First-principles data

formula & space group & system & functional & highest power factor over relaxation time (with a coefficient of at least 100 microvolt per K, 300 K) [×10¹⁰ W/(m K² s)] \\
\hline
1T-ZrS$_{2}$ & #164 & electrons & HSE06+SOC & 24 \\